sodium zinc manganese oxide (Na4ZnMnO6) (space group No. 5)
functional: r2SCAN+U
net magnetic moment: 0.42 μB per atom